Computed values

formula; space group; method; atomic volume [Å³ per atom]
CsPt₅GaP₂; P4/mmm; r2SCAN+rVV10; 18.9